First-principles data

A15 Nb3Au by vdW-DF-cx -> volume of the unit cell (8 atoms) 139.9 Å³
Ga3AlAs3Sb in P3m1 by GFN1-xTB (tight binding) -> unit cell volume 196.3 Å³, number of formula units Z 1, volume per atom 24.53 Å³
HfRh2Zn in Fm-3m by MACE-MPA-0 (machine-learned potential) -> unit cell volume (Z = 4) 245.7 Å³
Cu6Zn in R-3 by DFT (PBEsol) -> unit cell volume (hexagonal axes) 243.0 Å³, number of formula units Z 3
K3SeH in Pm-3m by r2SCANh -> volume of the conventional unit cell (5 atoms) 135.7 Å³, volume per atom 27.14 Å³
bowieite (rhodium sesquisulfide) by AM05 -> volume of the conventional unit cell (Z = 4) 305.0 Å³, volume per atom 15.25 Å³
Cu2SiTe3 in Imm2 by DFT (PBEsol) -> unit cell volume 304.8 Å³, number of formula units Z 2
hafnium pyrophosphate in P2_1/c by r2SCAN+rVV10 -> cell volume (Z = 2) 295.8 Å³